{"formula": "tetragonal tricalcium aluminate", "sg": "I4/mmm, tetragonal", "case": "hole-type charge carriers", "xc": "HSE06 + SOC", "Seebeck coefficient at 600 K and a carrier concentration of 1e+18 cm⁻³ [uV/K]": 615, "Seebeck coefficient at 600 K and a carrier concentration of 1e+19 cm⁻³ [uV/K]": 417, "Seebeck coefficient at 600 K and a carrier concentration of 1e+20 cm⁻³ [uV/K]": 221, "Seebeck coefficient at 600 K and a carrier concentration of 1e+21 cm⁻³ [uV/K]": 79}
{"formula": "tetragonal Al2IrRhCo2Mn2", "sg": "P-4m2, tetragonal", "xc": "r2SCAN + SOC", "m_orb(Rh) for M ∥ c [μB]": -0.027, "m_orb(Al) for M ∥ c [μB]": 0.004, "Rh orbital moment for magnetization along [110] [μB]": -0.012}
{"formula": "film of hexagonal BN(0001) on SiGe(110)", "xc": "r2SCAN+rVV10 with HSE06 band edges", "valence-band offset (BN minus SiGe) [eV]": -2.23, "conduction-band offset (BN minus SiGe) [eV]": 2.28}
{"formula": "Li2Na2HfTe4", "sg": "C222", "xc": "PBEsol", "remark": "doubtful", "conduction-band effective mass [m₀]": 1.31}
{"formula": "rhombohedral bismuth", "case": "+1.6% biaxial strain in the (11-20) plane", "xc": "LDA", "lowest q = 0 optical phonon frequency ν_opt (minus sign if imaginary) [1/cm]": 65.57}
{"formula": "monoclinic TiAl4O8", "sg": "C2/m, monoclinic", "case": "vanadium incorporated on the Ti sublattice, in the growth that favours it most", "xc": "r2SCAN with HSE06 band edges", "formation energy at the VBM for charge state +1 [eV]": -2.05, "formation energy at the VBM for charge state -1 [eV]": 3.30}
{"formula": "Ti2MoGe6", "sg": "C222", "case": "+1% biaxial strain in the (001) plane", "xc": "LDA", "calculated energy gap [eV]": 0.0}
{"formula": "rhombohedral SnMo3Nb3Ge", "sg": "R3, rhombohedral", "case": "In_Sn, 1 in 4", "xc": "r2SCAN+SOC", "DOS within ~0.4 eV of E_F [states/eV per atom]": 0.466}
{"formula": "tetragonal Ru4TiSr10O20", "sg": "I4/mmm, tetragonal", "xc": "r2SCAN", "strontium 4d density of states at the Fermi energy per eV per strontium atom": 0.024, "titanium 3d density of states at the Fermi energy per eV per titanium atom": 0.001, "ruthenium 4d density of states at the Fermi energy per eV per ruthenium atom": 1.00, "oxygen 2p density of states at the Fermi energy per eV per oxygen atom": 0.089}
{"formula": "rhombohedral PdBi2CaO6", "sg": "R3, rhombohedral", "case": "hole-type charge carriers", "xc": "HSE06 + SOC", "peak thermoelectric power factor per relaxation time at 300 K [×10¹⁰ W/(m K² s)]": 6.5, "peak thermoelectric power factor per relaxation time at 600 K [×10¹⁰ W/(m K² s)]": 14, "peak thermoelectric power factor per relaxation time at 900 K [×10¹⁰ W/(m K² s)]": 18}
{"formula": "monoclinic GaInSc2N4", "sg": "C2/m, monoclinic", "xc": "PBEsol", "lowest q = 0 optical phonon frequency ν_opt (minus sign if imaginary) [1/cm]": 114.8, "average high-frequency dielectric constant": 9.089, "n_avg (long-wavelength limit, mean over directions)": 3.015}
{"formula": "trigonal MgBiKF6", "sg": "P-31c, trigonal", "xc": "r2SCAN", "Bi NQCC (absolute value) [MHz]": 177, "frequency of the uppermost Bi NQR line [MHz]": 29.5, "EFG V_zz (Mg) [×10²¹ V/m²]": 0.37, "Mg quadrupolar asymmetry parameter η_Q": 0.00, "Mg NQCC (absolute value) [MHz]": 1.76, "frequency of the uppermost Mg NQR line [MHz]": 0.527}
{"formula": "rhombohedral AlAuIn5N7", "sg": "R3m, rhombohedral", "xc": "PET-OMAD-S (machine-learned potential)", "formation enthalpy [eV/atom]": 0.2}
{"formula": "rhombohedral Al7InAs5Sb3", "sg": "R3m, rhombohedral", "xc": "PBEsol", "lowest q = 0 optical phonon frequency ν_opt (minus sign if imaginary) [1/cm]": 27.29}
{"formula": "orthorhombic NbHf3C4", "sg": "Cmmm, orthorhombic", "xc": "r2SCAN+rVV10", "DOS within ~0.2 eV of E_F [states/eV per atom]": 0.189}
{"formula": "trigonal Mo4Al2O9", "sg": "P321, trigonal", "xc": "r2SCAN+U", "net magnetization [μB per atom]": 0.0}
{"formula": "h-BN", "sg": "P63/mmc", "case": "interstitial F", "xc": "HSE06", "remark": "further charges may be stable", "acceptor ionization energy (-/0) [eV]": 0.90, "trap depth E_c − E_t (-/0) [eV]": 4.62}
{"formula": "monoclinic KCs5H6", "sg": "C2/m, monoclinic", "xc": "r2SCAN+rVV10", "cell volume per atom [Å³/atom]": 30}
{"formula": "cubic YHo3N4", "sg": "Pm-3m, cubic", "xc": "r2SCAN", "Ho–N nearest-neighbor distance [Å]": 2.43, "Y–N nearest-neighbor distance [Å]": 2.43}
{"formula": "hexagonal SnRhCe", "sg": "P-62m, hexagonal", "xc": "r2SCAN", "electronic DOS at the Fermi energy [per eV per atom]": 1.43}
{"formula": "tetragonal barium tantalum oxynitride", "sg": "P4/mmm, tetragonal", "xc": "r2SCAN + SOC", "remark": "The undoped crystal's own electrons and holes change the coefficient by 10 μV/K or more up to 10¹⁹ per cm³ at 900 K, and the second set's often at heavier doping and lower temperature too. Those values hang on the gap, and on giving electrons and holes the same relaxation time. r2SCAN usually makes a gap too narrow. HSE06 gives these bands a gap of 1.43 eV", "intrinsic Seebeck coefficient along the a axis at 300 K [uV/K]": -680, "intrinsic Seebeck coefficient along the a axis at 600 K [uV/K]": -469, "intrinsic Seebeck coefficient along the a axis at 900 K [uV/K]": -361, "Seebeck coefficient S_c of the undoped material at 300 K [uV/K]": 891, "Seebeck coefficient S_c of the undoped material at 600 K [uV/K]": 566, "Seebeck coefficient S_c of the undoped material at 900 K [uV/K]": 388}
{"formula": "monoclinic SnHfF6", "sg": "P2/c, monoclinic", "xc": "r2SCAN+rVV10", "46 component of the elastic stiffness tensor in Voigt notation [GPa]": -2.5}
{"formula": "monoclinic LaNaTe2O6", "sg": "C2/c, monoclinic", "xc": "r2SCAN", "energy above the hull (EAH) [meV atom⁻¹]": 29, "cohesive energy (E_coh) [eV/atom]": 4.62, "calculated density [g/cm3]": 5.66, "energy of formation including the spin-orbit interaction [eV/atom]": -1.951}
{"formula": "monoclinic Ca4H6BrCl", "sg": "C2/m, monoclinic", "case": "+1.5% biaxial strain in the (010) plane", "xc": "r2SCAN+D3(BJ)", "cell volume per atom [Å³/atom]": 14}